First-principles data

1. ZnIn₂Br₄ [P2₁]: r2SCAN+rVV10 density 4.62 g cm⁻³, E_hull (compound itself excluded from the hull) 9 meV/atom, atomisation energy per atom 2.69 eV per atom
2. Rb₄Au₇Sn₂ [R-3m]: r2SCAN meta-GGA density 8.22 g cm⁻³, atomisation energy per atom 2.96 eV per atom, Fermi-level density of states 0.25 per eV per atom
3. Au₃In₁₀ [Pm-3m]: r2SCAN meta-GGA density 8.80 g cm⁻³, E_hull (compound itself excluded from the hull) 144 meV/atom, atomisation energy per atom 2.71 eV per atom, Fermi-level density of states 0.31 per eV per atom
4. MgCo₆Si₆ [P6/mmm]: DFT (PBE) density 5.85 g cm⁻³, E_hull (compound itself excluded from the hull) 98 meV/atom, atomisation energy per atom 5.00 eV per atom, Fermi-level density of states 0.39 per eV per atom
5. K₂Mn₄GeTe₃ [Amm2]: r2SCAN+rVV10 density 4.57 g cm⁻³, E_hull (compound itself excluded from the hull) 111 meV/atom, atomisation energy per atom 3.35 eV per atom
6. LaBeN₂ [I-42d]: r2SCAN meta-GGA density 6.05 g cm⁻³, Fermi-level density of states 0.51 per eV per atom
7. NbMn₂Si₂ [I4/mmm]: r2SCAN meta-GGA density 6.27 g cm⁻³, atomisation energy per atom 4.82 eV per atom, Fermi-level density of states 0.332 per eV per atom
8. Th [Fm-3m], no spin: r2SCAN meta-GGA density 12.04 g cm⁻³, atomisation energy per atom 5.94 eV per atom, Fermi-level density of states 1.155 per eV per atom; vs expt.: Th (Fm-3m): cohesive energy 575 kJ/mol, or 5.96 eV per atom (enthalpy of formation of monatomic gas); Th (fcc, Fm-3m): density 11.5 g/cm³ (293 K)
9. 12R-plumbous iodide: r2SCAN+rVV10 density 6.01 g cm⁻³, E_hull (compound itself excluded from the hull) -732 meV/atom, atomisation energy per atom 2.74 eV per atom; vs expt.: PbI2 (P-3m1): density 6.16 g/cm³ (specific gravity), cohesive energy 1.97 eV per atom
10. CaMn₂Si₂C [P4/mmm]: r2SCAN meta-GGA density 4.21 g cm⁻³, E_hull (compound itself excluded from the hull) 133 meV/atom, atomisation energy per atom 4.52 eV per atom, Fermi-level density of states 0.44 per eV per atom
11. Al7Si2N9 [Pnma]: r2SCAN meta-GGA density 3.20 g cm⁻³, atomisation energy per atom 5.76 eV per atom
12. HgPt₂I₆ [P-1]: r2SCAN+rVV10 density 7.09 g cm⁻³, E_hull (compound itself excluded from the hull) 57 meV/atom, atomisation energy per atom 2.58 eV per atom
13. trirutile lithium hexafluorotitanate: r2SCAN+rVV10 density 3.13 g cm⁻³, E_hull (compound itself excluded from the hull) -60 meV/atom, atomisation energy per atom 5.04 eV per atom
14. Ra₃AsI₃ [I4₁32]: r2SCAN+rVV10 density 5.42 g cm⁻³, E_hull (compound itself excluded from the hull) 46 meV/atom, atomisation energy per atom 3.54 eV per atom
15. Cd4I7Cl [P3m1]: r2SCAN+rVV10 density 5.52 g cm⁻³, atomisation energy per atom 2.19 eV per atom
16. CaFeRhAs₂ [I-4m2]: r2SCAN meta-GGA density 6.42 g cm⁻³, E_hull (compound itself excluded from the hull) 69 meV/atom, atomisation energy per atom 4.27 eV per atom, Fermi-level density of states 0.69 per eV per atom